DFT results

Calculations on WY6O12 (R-3, No. 148) (uniaxially strained by +1.2% along [0001]) with PET-MAD-S 1.6 (machine-learned potential) (remark: without LO-TO splitting) yield a highest optical phonon frequency at Γ of 779 cm⁻¹.

With r2SCAN, we obtain for AgBiO3 (C2/m) a percentage of solar radiation absorbed by an opaque slab of 79 %, a fraction of daylight transmitted by a 10-nm-thick film of 65 %, a width of the energy range where the principal components of Re ε differ in sign of 0.00 eV and an interband ε_2 averaged over 800–2500 nm of 3.9.